Computed values

Zr₂Ta₄Sn₃C₃ (C2/c) / r²SCAN / energy above hull (E_hull): 83 meV per atom / cohesive energy per atom: 6.88 eV/atom / N(EF): 0.51 per eV per atom / band-structure Sommerfeld coefficient γ_band: 14.4 mJ/(mol K²) / ρ_calc: 11.01 g cm⁻³ / heat of formation with spin-orbit effects included: -0.560 eV/atom